First-principles data

[r²SCAN+U] Mg6O8VZn [P4/mmm]: unit-cell volume = 151.8 Å³, number of atoms in the cell = 16, volume per atom = 9.490 Å³
[MACE-MPA-0 (machine-learned potential)] Ca2N2Ru [I4/mmm]: conventional cell volume (10 atoms) = 166.3 Å³
[optB88-vdW] antiperovskite OSnSr3: unit-cell volume = 137.1 Å³, number of atoms in the cell = 5
[DFT-PBEsol] NbO3Sr [Imma]: cell volume V = 258.3 Å³, number of atoms in the cell = 20
[DFT-PBE] H2Li2OS [Pm]: cell volume V (Z = 1) = 68.86 Å³
[DFT-HSE06] Fe7InS32Sc15Sr [Cm]: unit cell volume = 2406 Å³, number of atoms in the cell = 112
[DFT-PBEsol] GeSi3 [R3m]: volume of the conventional unit cell (hexagonal axes) = 252.1 Å³, number of formula units Z = 3
[DFT-r2SCAN] Co2Li3P3Sr [P4mm]: unit cell volume = 135.5 Å³, number of formula units Z = 1
[PBE+D3(BJ)] Cd2HgS2Se [P3m1]: volume of the conventional unit cell (Z = 1) = 158.5 Å³, volume per atom = 26.42 Å³
[DFT-PBEsol] CaCl2Hg [R-3m]: conventional cell volume (hexagonal axes) = 382.3 Å³, number of atoms in the cell = 12
[PET-OMat-S (machine-learned potential)] AgLiP2Sr2 [Pmma]: cell volume V (Z = 2) = 276.6 Å³
[DFT-PBEsol] SrAgAl5Ga [P4mm]: cell volume = 159.7 Å³, number of formula units Z = 1
[DFT-PBE] Na3AgO2 [R-3c]: cell volume (hexagonal axes) = 595.8 Å³, number of atoms in the cell = 36
[DFT-PBEsol] Ge2SiTa [P-4m2]: volume of the unit cell = 91.80 Å³, number of atoms in the cell = 4
[DFT-r2SCAN] AlH6La [R-3m]: unit-cell volume (hexagonal axes) = 232.1 Å³, number of formula units Z = 3
[MACE-MPA-0 (machine-learned potential)] Cd2HgTe3 [C222]: volume of the unit cell (Z = 4) = 885.0 Å³